Computed values

compound; symmetry; experiment; functional; remark; result
LaHCl2; #194; -; r²SCAN+rVV10; -; "energy above hull 0.0 meV/atom; cohesive energy 4.46 eV/atom; density 3.87 g/cm³"
C13H15NO2; #2; -; r²SCAN+rVV10; -; "energy above hull 225 meV/atom; cohesive energy 4.82 eV/atom; density 1.37 g/cm³"
Rb4HI2Cl; P2/m; -; r²SCAN+rVV10; -; "energy above hull 34 meV/atom; cohesive energy 2.70 eV/atom; density 3.30 g/cm³; formation energy with spin-orbit coupling -1.454 eV/atom"
CsNiIrBr6; #149; -; r²SCAN+U+rVV10; -; "energy above hull 63 meV/atom; density 4.80 g/cm³; formation energy with spin-orbit coupling -0.812 eV/atom"
ludlockite PbFe4As10O22; -; density = 4.4 g/cm³ (ludlockite, measured specific gravity); r²SCAN+U+rVV10; -; "energy above hull 0.0 meV/atom; density 4.66 g/cm³; formation energy with spin-orbit coupling -1.444 eV/atom"
La2O2(O2); #12; -; DFT (r2SCAN); -; "energy above hull 0.0 meV/atom; cohesive energy 6.35 eV/atom; density 6.10 g/cm³"
LiMnBr4; P-1; -; r²SCAN+U+rVV10; -; "energy above hull 38 meV/atom; density 4.15 g/cm³"
BaEr2CoO5; #62; -; r²SCAN+U; 4f levels left out; "energy above hull 0.0 meV/atom; density 8.38 g/cm³; net moment without 4f moments 0.00 μB per formula unit"